Task: estimate the r²SCAN result for CsAc2CuSe3S [Cmcm, No. 63].
Answer: density ρ 5.97 g/cm³, energy relative to the most stable decomposition products 21 meV/atom and E_coh 4.62 eV atom⁻¹

Task: estimate the GGA-PBE result for NaCu3HfS4 [P-43m, No. 215].
Answer: density ρ 4.48 g/cm³, energy relative to the most stable decomposition products 39 meV/atom and E_coh 4.16 eV atom⁻¹

Task: estimate the r²SCAN result for Li2MoN2 [R3m, No. 160].
Answer: density ρ 5.04 g/cm³ and E_coh 4.40 eV atom⁻¹

Task: estimate the r²SCAN result for Ba5Sb3As [P63/mcm, No. 193].
Answer: density ρ 5.13 g/cm³, energy relative to the most stable decomposition products 125 meV/atom, E_coh 3.50 eV atom⁻¹ and DOS at EF 0.59 per eV per atom